DFT results

formula  space group  case  theory  remark  result  experiment
Mn2GeO4  Pnma  at 600 K  r2SCAN+U  -  median mean free path of heat-carrying phonons 10 nm; median speed of heat-carrying phonons 3.0 km s⁻¹; median relaxation time of heat-carrying phonons 2.8 ps  -
Sc₅ON₄  #71  -  r2SCAN  -  reflectance dip wavelength 670 nm; R_min at the reflectivity dip 2 %  -
Pd₄NiIr  #38  -  PBEsol+DMFT  -  max. long-lived d moment (PM state) 0.765 μ_B; maximum instantaneous local moment of a d shell 1.036 μ_B  -
tetragonal MoBaO₄  -  -  HSE06  -  calculated Eg 5.73 eV  optical gap 4.5 eV (scheelite, powder, ball-milled 5 h at 500 rpm, crystallite size 24 nm, UV-Vis absorption)
Sn₄CdMgO₆  #6  -  MACE-MPA-0 (machine-learned potential)  -  ΔEf -1.50 eV/atom  -
Pd₂B/CdS(0001) Schottky junction  -  -  r2SCAN  -  specific interfacial energy 0.78 J/m²  -
InLaPO  #166  600 K  r2SCAN  -  lattice contribution to the thermal conductivity along a within one grain of size 100 nm 3.1 W/(m K); b-axis lattice thermal conductivity of a single 100 nm grain 3.1 W/(m K); lattice thermal conductivity κL of an individual 100 nm crystallite along the c axis 1.7 W/(m K)  -
P2Se5  P21/c  -  LDA  -  a-axis length 6.780 Å; cell length b 19.445 Å; cell length c 5.376 Å; unit-cell angle β 112.82 degrees  -
AgCu₃Ca₂As₄  #115  -  r2SCAN  -  reflectance at a wavelength of 450 nm 39 %; reflectance at a wavelength of 550 nm 39 %; reflectance at a wavelength of 633 nm 34 %; reflectance at a wavelength of 650 nm 37 %  -
LaSi₂P₆  #36  N substitutional on P, 4a site at x = 0, y = 0.16, z = 0.72, growth conditions giving the lowest defect formation energy  r2SCAN with HSE06 band edges  further charges may be stable  formation energy at the VBM for charge state +1 2.05 eV; formation energy at the VBM for charge state 0 1.90 eV  -
EuFe2(SeO3)4  P2/m  -  r2SCAN+U  -  ΔE_hull 19 meV/atom; density ρ 4.78 g/cm³  -
Mo₅Fe₃Co₂Sr₁₀O₃₀  #2  -  r2SCAN+U  -  net magnetization 0.00 μ_B/atom  -
Cu₃Au₁₃  #38  Pt substitutional on Au (site 4 of 7), 1/26 substitution  r2SCAN+SOC  doubtful: it includes the strain energy of another functional's geometry  substitution energy E_sub 0.08 eV  -
Sn₃Ge  #115  -  r2SCAN  may be too low, without LO-TO splitting  phonon cut-off frequency ν_max 218 cm-1  -
Zr₅CSb₃  #193  -  r2SCAN  -  interband ε2 at 0.5 eV 67; interband ε2 at 0.75 eV 41; interband ε2 at 1 eV 32; interband ε2 at 1.25 eV 24; interband ε2 at 1.5 eV 24; interband ε2 at 2 eV 22  -
Ni3Sn  P63/mmc  -  r2SCAN  -  a-axis length 5.251 Å; cell length c 4.211 Å; density ρ 9.735 g/cm³; mean NN distance 2.541 Å; average distance from Ni to its 12 nearest neighbors 2.604 Å  a = 5.286, c = 4.242 Å (Mg3Cd type (D0_19), low-temperature form)